Within PBEsol, TiRu5 [Amm2, No. 38] is found to have a unit-cell volume (Z = 2) of 163.6 Å³. Within MACE-MPA-0 (machine-learned potential), AlSbO3 [R3m, No. 160] is found to have a unit-cell volume (hexagonal axes) of 181.5 Å³ and a number of atoms in the cell of 15. Au2CmBr5 [I4/m, No. 87] was studied in r2SCAN+rVV10, where its unit-cell volume equals 498.7 Å³, its number of atoms in the cell equals 16 and its volume per atom equals 31.17 Å³. Within rev-vdW-DF2, Hf2ClF7 [Pm, No. 6] is found to have a unit-cell volume (10 atoms) of 161.9 Å³ and a volume per atom of 16.19 Å³. monoclinic HfO2 [P21/c] was studied in SevenNet-0 (machine-learned potential), where its unit-cell volume equals 139.6 Å³ and its number of atoms in the cell equals 12. La3YSi4 [Amm2, No. 38] was studied in r2SCAN, where its unit-cell volume equals 398.6 Å³ and its number of atoms in the cell equals 16. Within GFN1-xTB (tight binding), fcc ruthenium is found to have a unit-cell volume of 56.15 Å³ and a number of atoms in the cell of 4. Li2InPb [Fm-3m, No. 225] was studied in PBE, where its unit-cell volume (16 atoms) equals 338.0 Å³. Ta3Re3Si2B [P-62m] was studied in r2SCAN, where its unit-cell volume equals 125.2 Å³ and its number of atoms in the cell equals 9. Within MACE-MPA-0 (machine-learned potential), CeNiSn [Pnma, No. 62] is found to have a unit-cell volume of 257.0 Å³ and a number of atoms in the cell of 12. Na [Im-3m] was studied in r2SCAN0, where its unit-cell volume (2 atoms) equals 75.92 Å³. Within HSE06, LiCuO2 [I41/amd, No. 141] is found to have a unit-cell volume (16 atoms) of 133.1 Å³. BST50 [P4/mmm, No. 123] was studied in r2SCAN, where its unit-cell volume equals 123.3 Å³ and its number of atoms in the cell equals 10. NbPd [C2/m, No. 12] was studied in r2SCAN, where its unit-cell volume (8 atoms) equals 131.3 Å³ and its volume per atom equals 16.42 Å³. BaIn2Sb4 [Pnma, No. 62] was studied in HSE06, where its unit-cell volume (28 atoms) equals 924.3 Å³. Within PBE, Cu3FeS8 [P2/m, No. 10] is found to have a unit-cell volume (12 atoms) of 192.0 Å³. Within r2SCAN+rVV10, Th2N2IBr [P4mm] is found to have a unit-cell volume of 143.4 Å³ and a number of atoms in the cell of 6. Within r2SCAN, Ti2Co3IrPt2 [C2/m, No. 12] (remark: doubtful) is found to have a unit-cell volume of 215.9 Å³ and a number of formula units Z of 2. Within HSEsol, BaCaHg2O4 [R-3m, No. 166] is found to have a unit-cell volume (hexagonal axes) of 474.7 Å³, a number of formula units Z of 3 and a volume per atom of 19.78 Å³. Ti2SnO6 [C222, No. 21] was studied in PBEsol, where its unit-cell volume equals 376.3 Å³, its number of formula units Z equals 2 and its volume per atom equals 20.90 Å³. Cd3HgZn2Se6 [P3m1] was studied in optB88-vdW, where its unit-cell volume (12 atoms) equals 336.8 Å³ and its volume per atom equals 28.06 Å³. Within LDA, ScGaAl2N4 [P3m1, No. 156] is found to have a unit-cell volume (8 atoms) of 90.85 Å³. Ni5AgAu2In16 [I222] was studied in HSE06, where its unit-cell volume (Z = 2) equals 951.2 Å³. CrCoGe [Pnma, No. 62] was studied in r2SCAN, where its unit-cell volume equals 156.6 Å³ and its number of formula units Z equals 4. TiWCo4 [P-6m2, No. 187] was studied in PBE, where its unit-cell volume (12 atoms) equals 146.3 Å³ and its volume per atom equals 12.19 Å³. magnesium indium telluride [I-4, No. 82] was studied in r2SCAN, where its unit-cell volume equals 506.4 Å³ and its number of formula units Z equals 2. Within HSE06, lithium aluminate [I-42d, No. 122] is found to have a unit-cell volume of 161.1 Å³ and a number of atoms in the cell of 16. Within PET-MAD-S 1.6 (machine-learned potential), FrK2H3 [P-3m1, No. 164] is found to have a unit-cell volume (Z = 1) of 160.4 Å³ and a volume per atom of 26.74 Å³. Within PET-OMAD-S (machine-learned potential), Zr5MoSi4 [P4/m, No. 83] is found to have a unit-cell volume of 174.6 Å³ and a number of atoms in the cell of 10. Within r2SCAN+rVV10, NaCoS2 [P-3m1, No. 164] is found to have a unit-cell volume (4 atoms) of 63.80 Å³. Within r2SCAN, CaCNBi [R3m] is found to have a unit-cell volume (hexagonal axes, 12 atoms) of 301.7 Å³. Within PBEsol, La4P2S3 [P-6m2, No. 187] is found to have a unit-cell volume of 255.6 Å³, a number of atoms in the cell of 9 and a volume per atom of 28.40 Å³.